Simulation summary

| compound | symmetry | system | functional | result |
|---|---|---|---|---|
| AgH3NaRb | P2_1/m | - | r²SCAN + spin-orbit coupling | valence spin splitting 0.00 meV; valence spin splitting coefficient α 0.00 eV Å; conduction spin splitting 0.00 meV; conduction spin splitting coefficient α 0.00 eV Å |
| Cu2S2SiTe | Imm2 | at 12 GPa | r2SCAN | volume 17.8 Å³ per atom |
| Hf4Ir | Ibam | - | PBEsol | calculated band gap 0.00 eV |
| Au3Lu3Sb4 | I-43d | - | r2SCAN | bulk modulus 90 GPa |
| K6Ge2O7 | P21/c | - | r2SCAN | mean Bader charge (K) 0.84 e; mean Bader charge (Ge) 2.36 e; mean Bader charge (O) -1.39 e |
| NpAlGa | P63/mmc | - | LDA | net magnetic moment 1.07 μB per atom |
| La2MgCoBi | P4/mmm | - | r²SCAN+rVV10 | states at Fermi level with spin-orbit coupling 0.46 per eV per atom |
| TaPt9Ga2 | P4/mmm | - | r2SCAN | states at the Fermi level 0.40 per eV per atom |